Computed values

Mg8SeSTe6 [Pm] / r²SCAN / unit cell volume 499.1 Å³ / number of formula units Z 1
Mg₂La₂Cu₂Si₃Ge [C2, monoclinic] / r2SCAN+SOC / unit cell volume (20 atoms) 386.4 Å³
AlB2-type HfB₂ [P6/mmm, hexagonal] / PET-OMAD-S (machine-learned potential) / unit cell volume 29.27 Å³ / number of formula units Z 1
Tl₂MnVCl₆ [Fm3̄m, cubic] / GGA-PBE / unit cell volume (Z = 4) 1006 Å³
RbIrS₂ [P6₃/mmc, hexagonal] / SCAN / unit cell volume (Z = 2) 166.2 Å³
AgGePS [Pca2₁, orthorhombic] / r²SCAN / unit cell volume (16 atoms) 344.6 Å³
Ag₃Ga₂InSeS₅ [P1, triclinic] / HSE / unit cell volume (24 atoms) 557.4 Å³
CsCl-type TaW / GGA-PBEsol / unit cell volume 33.11 Å³ / number of formula units Z 1
MgHgSeTe [R3m, rhombohedral] / LDA / unit cell volume (hexagonal axes) 352.5 Å³ / number of atoms in the cell 12
Sr2SnO4 [Cmce] / r2SCAN+D3(BJ) / unit cell volume 412.0 Å³ / number of atoms in the cell 28
EuMn2Sb2 [P-3m1] / PET-OMat-S (machine-learned potential) (remark: not the ground state) / unit cell volume (Z = 1) 136.9 Å³
SrCd₂Si₂ [P3̄m1, trigonal] / GGA-PBEsol / unit cell volume (Z = 1) 122.1 Å³
Mo₂ZrVSe₈ [Pmm2, orthorhombic] / r2SCAN+D3(BJ) / unit cell volume 257.2 Å³ / number of formula units Z 1
NbSn [Cmcm, orthorhombic] / PET-OMat-S (machine-learned potential) / unit cell volume 504.0 Å³ / number of atoms in the cell 24
Tl₂Cu₇Mg₁₆Al₇Se₃₂ [Amm2, orthorhombic] / r2SCANh / unit cell volume 3148 Å³ / number of formula units Z 2
Sr₄Zn₃Si [Pmm2, orthorhombic] / r²SCAN / unit cell volume 244.8 Å³ / number of atoms in the cell 8